r2SCAN meta-GGA run on monoclinic CuRh₃La₆ (P2₁/m) finished: orbital-resolved DOS at EF for La 5d (eV⁻¹ per La atom) = 0.70, orbital-resolved DOS at EF for La 4f (eV⁻¹ per La atom) = 0.066, orbital-resolved DOS at EF for Rh 4d (eV⁻¹ per Rh atom) = 0.11, orbital-resolved DOS at EF for Cu 3d (eV⁻¹ per Cu atom) = 0.049
r2SCAN meta-GGA run on hexagonal Pb₃CuY₅ (P6₃/mcm) finished: orbital-resolved DOS at EF for Y 4d (eV⁻¹ per Y atom) = 1.00, orbital-resolved DOS at EF for Cu 3d (eV⁻¹ per Cu atom) = 0.082, orbital-resolved DOS at EF for Pb 6s (eV⁻¹ per Pb atom) = 0.012, orbital-resolved DOS at EF for Pb 6p (eV⁻¹ per Pb atom) = 0.12